When tetragonal rutile SnO₂ is calculated with rigid-ion Morse (force field), the unit cell volume is 71.80 Å³ and the number of formula units Z is 2.
We ran PBEsol+D3 on hexagonal AlGaIn₂O₆ (#187) and found that its cell volume is 113.1 Å³ and its number of formula units Z is 1.
When rhombohedral AuLi₂ (#160) is calculated with GGA-PBE, the unit cell volume (hexagonal axes, Z = 3) is 155.8 Å³ and the volume per atom is 17.31 Å³.
We ran r²SCAN on trigonal SnAlSbO₆ (#163) and found that its cell volume V is 191.7 Å³ and its number of atoms in the cell is 18.